Computed values

Task: estimate the Stillinger-Weber (force field) result for Cd3Zn3Te3SSe2 [Cm].
Answer: conventional cell volume (Z = 2) 658.8 Å³ and volume per atom 27.45 Å³

Q: What does PET-OMAD-S (machine-learned potential) give for Ta4Pd [Fmmm]?
A: The conventional cell volume is 339.7 Å³, the number of formula units Z is 4 and the volume per atom is 16.98 Å³.

Task: estimate the r2SCAN meta-GGA result for Pb3In [Pm-3m].
Answer: conventional cell volume 120.2 Å³, number of formula units Z 1 and volume per atom 30.06 Å³

Q: What does HSEsol give for AlCu2Ru [F-43m]?
A: The conventional cell volume is 197.0 Å³, the number of formula units Z is 4 and the volume per atom is 12.31 Å³.

Task: estimate the r²SCAN+rVV10 result for Ag2BaP4 [Fddd].
Answer: conventional cell volume (56 atoms) 1208 Å³

Q: What does HSE06 hybrid DFT give for Al3Ga3Au4Ag2O12 [C2/m]?
A: The conventional cell volume is 554.9 Å³ and the number of formula units Z is 2.

Task: estimate the r2SCAN meta-GGA result for α-quartz GeO2 [P3_121].
Answer: conventional cell volume (9 atoms) 122.3 Å³ and volume per atom 13.59 Å³

Task: estimate the SevenNet-0 (machine-learned potential) result for CaAu2GaAl [I-4m2].
Answer: conventional cell volume (10 atoms) 210.4 Å³

Task: estimate the HSE06 hybrid DFT result for SrSbO2I [Cmcm].
Answer: conventional cell volume 447.0 Å³ and number of formula units Z 4

Task: estimate the CHGNet 0.3.0+D3(BJ) (machine-learned potential) result for GePBr [P6_3mc] (remark: doubtful: it relaxed to a cell whose proportions differ from the given one's by over 8%).
Answer: conventional cell volume (6 atoms) 138.1 Å³

Task: estimate the r2SCAN meta-GGA result for Rh2Y3Sb3 [I4/mmm].
Answer: conventional cell volume (Z = 2) 388.0 Å³

Task: estimate the r²SCAN+D3(BJ) result for ordered ZrPtSe2.5Te1.5 [P3m1].
Answer: conventional cell volume 299.6 Å³, number of atoms in the cell 12 and volume per atom 24.96 Å³

Q: What does r²SCAN+rVV10 give for C30H22 [P-1]?
A: The conventional cell volume (Z = 1) is 504.9 Å³.

Task: estimate the PW91 result for ordered PbTe0.75S0.25 [Pm-3m].
Answer: conventional cell volume (8 atoms) 266.4 Å³ and volume per atom 33.30 Å³

Task: estimate the DFT (PBEsol) result for BiTi4Hf4AsSb2 [Amm2].
Answer: conventional cell volume 462.0 Å³ and number of atoms in the cell 24

Task: estimate the r2SCAN meta-GGA result for Pd2KAs2 [I4/mmm].
Answer: conventional cell volume (Z = 2) 224.6 Å³ and volume per atom 22.46 Å³

Task: estimate the HSE06 hybrid DFT result for InSiAsO6 [P2/m].
Answer: conventional cell volume (18 atoms) 178.6 Å³

Task: estimate the r2SCAN meta-GGA result for PdCa2Si3 [P6/mmm].
Answer: conventional cell volume 247.1 Å³, number of atoms in the cell 12 and volume per atom 20.59 Å³

Task: estimate the r²SCAN+rVV10 result for ordered Ba2SeBr0.5Cl0.5 [P2/m].
Answer: conventional cell volume (8 atoms) 275.6 Å³

Task: estimate the HSE06 hybrid DFT result for Ni2AuZn [Cmmm].
Answer: conventional cell volume 104.1 Å³ and number of atoms in the cell 8

Q: What does r2SCAN meta-GGA give for Cr2CaO4 [Pnma]?
A: The conventional cell volume is 285.6 Å³ and the number of atoms in the cell is 28.

Task: estimate the PET-OMat-S (machine-learned potential) result for Zn2Ni3Fe3C2 [Fmmm].
Answer: conventional cell volume (40 atoms) 423.8 Å³

Q: What does MACE-MPA-0 (machine-learned potential) give for Cd2SeTe [Amm2]?
A: The conventional cell volume is 228.3 Å³ and the number of formula units Z is 2.

Task: estimate the r2SCAN meta-GGA result for Hf4N2O5 [I4cm].
Answer: conventional cell volume 1027 Å³ and number of formula units Z 8